Calculated properties

When NpO2(SO4) in P21/c is calculated with r²SCAN+U, the mean Bader basin volume (Np) is 14.5 Å³, the mean Bader basin volume (S) is 3.5 Å³ and the mean Bader basin volume (O) is 16.4 Å³.

When a neutral Pt-on-Zn antisite defect ($\mathrm{Pt_{Zn}}$) in tetragonal HfRhPtZn in No. 119 (32-atom host supercell) is calculated with DFT-HSE06, the density of states within about 0.4 eV of the Fermi level is 0.247 states/eV per atom.

When substitutional N on the Se site ($\mathrm{N_{Se}}$) in trigonal TlPt$_{2}$Se$_{3}$ in No. 164 (at the defect's most favorable μ limit) is calculated with r²SCAN with HSE06 band edges, the formation energy with Fermi level in mid gap is 3.27 eV.

When Tl2Ba2CuO6 in Cmce is calculated with DFT-r2SCAN, the shear modulus is 39.9 GPa, the Young's modulus is 102 GPa, the Poisson ratio is 0.28, the density is 7.92 g/cm³, the hydrostatic bulk modulus is 77.5 GPa and the universal anisotropy index is 0.04. Experimentally, Tl2Ba2CuO6 (I4/mmm) has a density of 8.06 g/cm³.

We ran DFT-r2SCAN on FrRa2Zn2F9 in R3m and found that its energy above hull is 15 meV/atom, its density is 7.20 g/cm³ and its formation energy with spin-orbit coupling is -3.288 eV/atom.

We ran DFT-HSE06 on Y3VO6 in Cmc21 and found that its calculated band gap is 3.1 eV.

We ran DFT-r2SCAN on Y6SnAs3S2 in C2/m and found that its unscreened plasma energy of free electrons is 3.23 eV, its least unscreened plasma energy over polarisations is 3.00 eV, its lowest plasmon is 16.26 eV, its sunlight absorbed by an opaque piece is 64 %, its daylight through a 10 nm film is 51 % and its width of hyperbolic range is 0.00 eV.

We ran PBEsol+DMFT at 600 K with a fixed double counting on Ti2TcFe in Fm-3m and found that its magnetic ions' share of the states at the poorer edge of the gap by DMFT, taken as 0 if there is no gap or a wide band sets it is 0.00 %.

When monoclinic Na$_{5}$AtBr$_{4}$ in No. 12 is calculated with r²SCAN+rVV10 shifted to the HSE06 gap, the onset of direct absorption at 1 per μm is 4.44 eV, the calculated onset above band gap is 0.60 eV, the onset of direct absorption at 10 per μm is 5.68 eV, the direct absorption at 589 nm is 0.00 per μm and the efficiency of an ideal solar cell 0.5 μm thick by direct absorption is 0.0 %.

We ran r²SCAN+rVV10 on cubic La$_{3}$GaO in No. 221 and found that its bulk modulus is 75 GPa.

We ran r²SCAN+rVV10 on orthorhombic Cs$_{2}$Se in No. 43 and found that its distance to the next valence band is 0.00 eV.

We ran DFT-r2SCAN on Ca2Sn3O8 in C2/m (+2% uniaxial strain along [010]) and found that its lowest optical phonon at the zone centre (negative if imaginary) is 120.3 cm⁻¹, its mean electronic relative permittivity is 3.460 and its long-wavelength refractive index (mean over directions) is 1.860.